Simulation summary

Formula	Symmetry	Method	Remark	Result
CsAu₃Te₂	P3̄m1	MACE-MPA-0 (machine-learned potential)	doubtful: it relaxed to a cell whose proportions differ from the given one's by over 8%	cell volume V 235.2 Å³; number of atoms in the cell 6
ZnBeAsN3	Cc	HSE06	-	cell volume V (24 atoms) 237.6 Å³; volume per atom 9.900 Å³
Fe₂ScIn₃S₈	R3̄m	GGA-PBE	-	cell volume V (hexagonal axes) 900.4 Å³; number of formula units Z 3
Sn₄S₂SeTe	C2/m	LDA	-	cell volume V 407.3 Å³; number of formula units Z 2
ZrNi4Sn	F-43m	HSE06	-	cell volume V (Z = 4) 322.5 Å³; volume per atom 13.44 Å³
Cr3C2	Pnma	GGA-PBE	-	cell volume V (Z = 4) 175.1 Å³; volume per atom 8.756 Å³
MnCrS₂	P2	r²SCAN	-	cell volume V (16 atoms) 263.0 Å³; volume per atom 16.44 Å³
Cd3NCl2I	Pm	r2SCAN+rVV10	-	cell volume V 183.4 Å³; number of atoms in the cell 7
La₁₅Cu₁₆O₄₅(BO₃)	Cm	r2SCAN+U	-	cell volume V 1851 Å³; number of atoms in the cell 160
A15 Ti₃Ir	-	vdW-DF2	-	cell volume V (8 atoms) 133.0 Å³
PtSc₂S₄	P4/ncc	r2SCAN+rVV10	-	cell volume V 555.8 Å³; number of atoms in the cell 28
YSbO4	C2/c	r²SCAN	-	cell volume V 596.6 Å³; number of formula units Z 8
MoSeTe	P3̄m1	rev-vdW-DF2	-	cell volume V 137.2 Å³; number of formula units Z 2; volume per atom 22.87 Å³
La₄Mn₃O₁₂	I4/m	GGA-PBE	-	cell volume V 460.9 Å³; number of atoms in the cell 38
19H-SiC	P3m1	PET-OMat-S+D3(BJ) (machine-learned potential)	-	cell volume V (Z = 19) 390.1 Å³
Na3Ho2ScSe6	C2/m	r2SCAN+rVV10	-	cell volume V 577.7 Å³; number of atoms in the cell 24
Cu3NiO6	R3	r2SCAN+U	-	cell volume V (hexagonal axes) 279.6 Å³; number of atoms in the cell 30
Li5HF4	R-3m	PET-MAD-S 1.6 (machine-learned potential)	-	cell volume V (hexagonal axes) 239.7 Å³; number of atoms in the cell 30
YCuZn	P6̄2m	PET-MAD-S 1.6 (machine-learned potential)	-	cell volume V (Z = 3) 167.4 Å³
HfTiN2	P4/nmm	GGA-PBE	-	cell volume V (8 atoms) 86.29 Å³
MgPbS₂	P4/mmm	GGA-PBEsol	-	cell volume V (4 atoms) 88.88 Å³
MgZnS₂	Pna2₁	r2SCAN+rVV10	-	cell volume V 334.1 Å³; number of formula units Z 4
ZnSnSb2	I-42d	GGA-PBEsol	-	cell volume V (Z = 4) 496.5 Å³
rock-salt HfN	Fm-3m	GGA-PBEsol	-	cell volume V (Z = 4) 90.94 Å³; volume per atom 11.37 Å³
Ga₂TeSe	R3m	PET-MAD-S 1.6+D3(BJ) (machine-learned potential)	-	cell volume V (hexagonal axes) 326.3 Å³; number of formula units Z 3
HgWO4	I41/a	r2SCAN+rVV10	-	cell volume V 307.9 Å³; number of atoms in the cell 24
Ti₃TaCoAl₅	P4mm	PET-OMat-S (machine-learned potential)	-	cell volume V 154.2 Å³; number of atoms in the cell 10; volume per atom 15.42 Å³
La6InAgZn4	I4/mmm	HSE06	-	cell volume V (Z = 2) 670.3 Å³; volume per atom 27.93 Å³
NbV₂Ga₃	Cmmm	r²SCAN	-	cell volume V (Z = 2) 179.0 Å³
LiNiH3	Pm-3m	r²SCAN	-	cell volume V 33.40 Å³; number of formula units Z 1
BaH₂	P4₂/mnm	r²SCAN	-	cell volume V 150.4 Å³; number of formula units Z 2; volume per atom 25.07 Å³
LiCrAl6	P4/mmm	r²SCAN	-	cell volume V 121.8 Å³; number of formula units Z 1